DFT results

* Mo3WTe6Se2 (P-6m2, No. 187): r2SCAN+D4 (remark: or more) m*e along the heaviest axis 50 m_0, mh* along the heaviest direction 50 m_0
* Ruddlesden-Popper strontium orthotitanate (I4/mmm, No. 139): r2SCAN+rVV10 (remark: or more) m*e along the heaviest axis 50 m_0